Simulation summary

r²SCAN+U predicts that RbFeO2 in P6322 has a cell volume V of 276.0 Å³ and a number of atoms in the cell of 16.
DFT-r2SCAN gives FePt5Cu4 in No. 123 a cell volume (10 atoms) of 135.6 Å³.
PET-OMat-S (machine-learned potential) gives Mg4PtCu in I422 a volume of the conventional unit cell (Z = 2) of 221.3 Å³.
DFT-PBE gives ordered W0.5Mo0.5GeSi in No. 38 a volume of the conventional unit cell (12 atoms) of 174.2 Å³ and a volume per atom of 14.51 Å³.
DFT-r2SCAN gives FeSn2 in No. 140 a conventional cell volume (Z = 4) of 230.6 Å³ and a volume per atom of 19.22 Å³.
DFT-r2SCAN predicts that CoPdGe in Pnma has a volume of the conventional unit cell (Z = 4) of 160.4 Å³.
r²SCAN+rVV10 gives Rb3Ba2NpSe6 in No. 12 a volume of the conventional unit cell of 843.8 Å³, a number of formula units Z of 2 and a volume per atom of 35.16 Å³.
DFT-PBE gives NbOTe in Cmmm a unit cell volume (Z = 4) of 226.3 Å³ and a volume per atom of 18.85 Å³.
SevenNet-l3i5 (machine-learned potential) predicts that Na2Sb2O3S3 in No. 146 has a cell volume (hexagonal axes, Z = 3) of 580.7 Å³ and a volume per atom of 19.36 Å³.
r²SCAN+U predicts that Co8InO4(PO4)3F4 in No. 1 has a volume of the unit cell (32 atoms) of 368.0 Å³.
SevenNet-0 (machine-learned potential) predicts that Ca2Ge in P63/mmc has a unit cell volume (6 atoms) of 163.2 Å³.
PET-OMat-S+D3(BJ) (machine-learned potential) predicts that In2SeS in No. 160 has a unit cell volume (hexagonal axes) of 332.4 Å³, a number of formula units Z of 3 and a volume per atom of 27.70 Å³.
DFT-r2SCAN predicts that Ba2ZrPoO6 in No. 225 has a conventional cell volume (40 atoms) of 641.2 Å³.
DFT (LDA) gives antifluorite Rb2S a unit-cell volume (Z = 4) of 425.6 Å³.
MACE-MPA-0 (machine-learned potential) gives CuIn4AlO8 in No. 216 a cell volume of 719.9 Å³ and a number of atoms in the cell of 56.
DFT-PBEsol predicts that ZrAuAl in No. 187 has a volume of the unit cell (6 atoms) of 108.6 Å³.
PBE+U predicts that Zn2Mn3O8 in No. 12 has a volume of the unit cell of 279.8 Å³ and a number of atoms in the cell of 26.
DFT (LDA) gives BeCu2SiS4 in No. 40 a unit cell volume of 508.9 Å³ and a number of atoms in the cell of 32.
MACE-MPA-0 (machine-learned potential) predicts that InGaNSb in R3m has a volume of the conventional unit cell (hexagonal axes, Z = 3) of 266.7 Å³ and a volume per atom of 22.22 Å³.
DFT-r2SCAN predicts that Sc4GeO8 in No. 12 has a unit cell volume of 312.5 Å³, a number of atoms in the cell of 26 and a volume per atom of 12.02 Å³.
MACE-MPA-0 (machine-learned potential) gives MgZn4Te5 in No. 82 a unit cell volume of 615.6 Å³, a number of formula units Z of 2 and a volume per atom of 30.78 Å³.
DFT-r2SCAN predicts that La2RhSi in No. 38 has a unit cell volume of 200.8 Å³ and a number of formula units Z of 2.
DFT-r2SCAN predicts that Ca5Si2N6 in C2/m has a cell volume V (Z = 2) of 388.2 Å³ and a volume per atom of 14.93 Å³.
PET-OMAD-S (machine-learned potential) gives TiVCN in No. 160 a unit-cell volume (hexagonal axes) of 108.8 Å³ and a number of atoms in the cell of 12.
DFT-PBEsol gives La4N2Te3 in No. 15 a unit cell volume of 1002 Å³ and a number of formula units Z of 4.
DFT-HSE06 predicts that MgBe4CdAs4 in No. 166 has a volume of the unit cell (hexagonal axes) of 537.9 Å³ and a number of formula units Z of 3.
PET-MAD-S 1.6 (machine-learned potential) gives CuPt-ordered GaAlAs2 in R3m a volume of the conventional unit cell (hexagonal axes) of 274.4 Å³ and a number of atoms in the cell of 12.
DFT-PBEsol predicts that Sc7O2N5 in No. 12 has a conventional cell volume of 307.7 Å³ and a number of formula units Z of 2.
DFT-PBEsol predicts that Co3Ti2Si4 in No. 164 has a volume of the conventional unit cell of 122.7 Å³ and a number of atoms in the cell of 9.
PET-OMat-S (machine-learned potential) predicts that CeNiAs2 in No. 129 has a unit cell volume of 151.9 Å³, a number of atoms in the cell of 8 and a volume per atom of 18.99 Å³.
PET-OMat-S (machine-learned potential) predicts that GaInBN3 in No. 156 has a volume of the conventional unit cell of 66.86 Å³ and a number of formula units Z of 1.
DFT-PBEsol predicts that In3GaB2As6 in No. 156 has a volume of the unit cell of 265.7 Å³, a number of formula units Z of 1 and a volume per atom of 22.14 Å³.